First-principles data

Si₀.₄₈Al₀.₃₂B₀.₂O₁.₇₄ glass / r2SCAN+rVV10 (remark: a learned potential made the glass) / constant-volume specific heat (harmonic approximation, 500 K): 1.02 J g⁻¹ K⁻¹ / constant-volume specific heat (harmonic approximation, 600 K): 1.09 J g⁻¹ K⁻¹
glassy B₂₉C₅Co₅₉Ga₇ / r²SCAN (remark: a learned potential made the glass) / constant-volume specific heat (harmonic approximation, 100 K): 0.217 J g⁻¹ K⁻¹ / constant-volume specific heat (harmonic approximation, 150 K): 0.319 J g⁻¹ K⁻¹ / constant-volume specific heat (harmonic approximation, 200 K): 0.387 J g⁻¹ K⁻¹ / constant-volume specific heat (harmonic approximation, 250 K): 0.434 J g⁻¹ K⁻¹ / constant-volume specific heat (harmonic approximation, 300 K): 0.467 J g⁻¹ K⁻¹ / constant-volume specific heat (harmonic approximation, 400 K): 0.508 J g⁻¹ K⁻¹
amorphous Ge38As32S30 / r2SCAN+rVV10 (remark: a learned potential made the glass) / constant-volume specific heat (harmonic approximation, 500 K): 0.396 J g⁻¹ K⁻¹ / constant-volume specific heat (harmonic approximation, 600 K): 0.399 J g⁻¹ K⁻¹
Hf₀.₅₁Al₀.₃₄Si₀.₁₅O₁.₈₃ glass / r2SCAN+rVV10 (remark: a learned potential made the glass) / constant-volume specific heat (harmonic approximation, 100 K): 0.137 J g⁻¹ K⁻¹ / constant-volume specific heat (harmonic approximation, 150 K): 0.214 J g⁻¹ K⁻¹ / constant-volume specific heat (harmonic approximation, 200 K): 0.278 J g⁻¹ K⁻¹ / constant-volume specific heat (harmonic approximation, 250 K): 0.328 J g⁻¹ K⁻¹ / constant-volume specific heat (harmonic approximation, 300 K): 0.367 J g⁻¹ K⁻¹ / constant-volume specific heat (harmonic approximation, 400 K): 0.420 J g⁻¹ K⁻¹
BSiZrOxNy glass (B:Si:Zr = 45:32:23, O:N = 80:20) / r2SCAN+rVV10 (remark: a learned potential made the glass) / constant-volume specific heat (harmonic approximation, 100 K): 0.228 J g⁻¹ K⁻¹ / constant-volume specific heat (harmonic approximation, 150 K): 0.356 J g⁻¹ K⁻¹ / constant-volume specific heat (harmonic approximation, 200 K): 0.465 J g⁻¹ K⁻¹ / constant-volume specific heat (harmonic approximation, 250 K): 0.557 J g⁻¹ K⁻¹ / constant-volume specific heat (harmonic approximation, 300 K): 0.635 J g⁻¹ K⁻¹ / constant-volume specific heat (harmonic approximation, 400 K): 0.755 J g⁻¹ K⁻¹
Hf₀.₆₇Al₀.₂₂Ti₀.₁₁O₁.₈₉ glass / r2SCAN+rVV10 (remark: a learned potential made the glass) / constant-volume specific heat (harmonic approximation, 500 K): 0.394 J g⁻¹ K⁻¹ / constant-volume specific heat (harmonic approximation, 600 K): 0.409 J g⁻¹ K⁻¹
amorphous Fe67Y18B15 / r²SCAN (remark: a learned potential made the glass) / constant-volume specific heat (harmonic approximation, 500 K): 0.436 J g⁻¹ K⁻¹ / constant-volume specific heat (harmonic approximation, 600 K): 0.442 J g⁻¹ K⁻¹
Sb₁₆Se₈Te₇₆ glass / r2SCAN+rVV10 (remark: a learned potential made the glass) / constant-volume specific heat (harmonic approximation, 100 K): 0.173 J g⁻¹ K⁻¹ / constant-volume specific heat (harmonic approximation, 150 K): 0.188 J g⁻¹ K⁻¹ / constant-volume specific heat (harmonic approximation, 200 K): 0.194 J g⁻¹ K⁻¹ / constant-volume specific heat (harmonic approximation, 250 K): 0.197 J g⁻¹ K⁻¹ / constant-volume specific heat (harmonic approximation, 300 K): 0.199 J g⁻¹ K⁻¹ / constant-volume specific heat (harmonic approximation, 400 K): 0.201 J g⁻¹ K⁻¹
Zn₀.₆₉W₀.₁₇Ga₀.₁₄O₁.₄₁ glass / r2SCAN+rVV10 (remark: a learned potential made the glass) / constant-volume specific heat (harmonic approximation, 100 K): 0.207 J g⁻¹ K⁻¹ / constant-volume specific heat (harmonic approximation, 150 K): 0.289 J g⁻¹ K⁻¹ / constant-volume specific heat (harmonic approximation, 200 K): 0.350 J g⁻¹ K⁻¹ / constant-volume specific heat (harmonic approximation, 250 K): 0.395 J g⁻¹ K⁻¹ / constant-volume specific heat (harmonic approximation, 300 K): 0.428 J g⁻¹ K⁻¹ / constant-volume specific heat (harmonic approximation, 400 K): 0.472 J g⁻¹ K⁻¹
In₀.₆₆Sn₀.₂₃Zr₀.₁₁O₁.₆₇ glass / r2SCAN+rVV10 (remark: a learned potential made the glass) / constant-volume specific heat (harmonic approximation, 500 K): 0.431 J g⁻¹ K⁻¹ / constant-volume specific heat (harmonic approximation, 600 K): 0.444 J g⁻¹ K⁻¹
Si₀.₆₃Sr₀.₂₁K₀.₁₆O₁.₅₅ glass / r2SCAN+rVV10 (remark: a learned potential made the glass) / constant-volume specific heat (harmonic approximation, 100 K): 0.284 J g⁻¹ K⁻¹ / constant-volume specific heat (harmonic approximation, 150 K): 0.402 J g⁻¹ K⁻¹ / constant-volume specific heat (harmonic approximation, 200 K): 0.495 J g⁻¹ K⁻¹ / constant-volume specific heat (harmonic approximation, 250 K): 0.569 J g⁻¹ K⁻¹ / constant-volume specific heat (harmonic approximation, 300 K): 0.630 J g⁻¹ K⁻¹ / constant-volume specific heat (harmonic approximation, 400 K): 0.721 J g⁻¹ K⁻¹
Si₀.₆₃B₀.₃₇O₁.₈₁₅ glass / r2SCAN+rVV10 (remark: a learned potential made the glass) / constant-volume specific heat (harmonic approximation, 500 K): 1.04 J g⁻¹ K⁻¹ / constant-volume specific heat (harmonic approximation, 600 K): 1.12 J g⁻¹ K⁻¹
Bi₀.₆₆Pb₀.₃₄O₁.₃₃ glass / r2SCAN+rVV10 (remark: a learned potential made the glass; the cells have voids) / constant-volume specific heat (harmonic approximation, 500 K): 0.238 J g⁻¹ K⁻¹ / constant-volume specific heat (harmonic approximation, 600 K): 0.242 J g⁻¹ K⁻¹
Ga₀.₃₆In₀.₃₃Sn₀.₃₁O₁.₆₆ glass / r2SCAN+rVV10 (remark: a learned potential made the glass) / constant-volume specific heat (harmonic approximation, 100 K): 0.172 J g⁻¹ K⁻¹ / constant-volume specific heat (harmonic approximation, 150 K): 0.253 J g⁻¹ K⁻¹ / constant-volume specific heat (harmonic approximation, 200 K): 0.316 J g⁻¹ K⁻¹ / constant-volume specific heat (harmonic approximation, 250 K): 0.364 J g⁻¹ K⁻¹ / constant-volume specific heat (harmonic approximation, 300 K): 0.399 J g⁻¹ K⁻¹ / constant-volume specific heat (harmonic approximation, 400 K): 0.444 J g⁻¹ K⁻¹
Ge₄₄In₁₁Se₂₇Te₁₈ glass / r2SCAN+rVV10 (remark: a learned potential made the glass) / constant-volume specific heat (harmonic approximation, 100 K): 0.207 J g⁻¹ K⁻¹ / constant-volume specific heat (harmonic approximation, 150 K): 0.241 J g⁻¹ K⁻¹ / constant-volume specific heat (harmonic approximation, 200 K): 0.257 J g⁻¹ K⁻¹ / constant-volume specific heat (harmonic approximation, 250 K): 0.265 J g⁻¹ K⁻¹ / constant-volume specific heat (harmonic approximation, 300 K): 0.269 J g⁻¹ K⁻¹ / constant-volume specific heat (harmonic approximation, 400 K): 0.274 J g⁻¹ K⁻¹
Ge₁₈S₅₈Sb₂₄ glass / r2SCAN+rVV10 (remark: a learned potential made the glass) / constant-volume specific heat (harmonic approximation, 100 K): 0.238 J g⁻¹ K⁻¹ / constant-volume specific heat (harmonic approximation, 150 K): 0.301 J g⁻¹ K⁻¹ / constant-volume specific heat (harmonic approximation, 200 K): 0.338 J g⁻¹ K⁻¹ / constant-volume specific heat (harmonic approximation, 250 K): 0.360 J g⁻¹ K⁻¹ / constant-volume specific heat (harmonic approximation, 300 K): 0.374 J g⁻¹ K⁻¹ / constant-volume specific heat (harmonic approximation, 400 K): 0.388 J g⁻¹ K⁻¹